Crystal	Symmetry	Method	Enthalpy of formation [eV/atom]
LaDyO2Cl2	P21/m, No. 11	r2SCAN+rVV10	-3.56
Nb4Fe2Ge	P6/mmm, No. 191	PBEsol	-0.27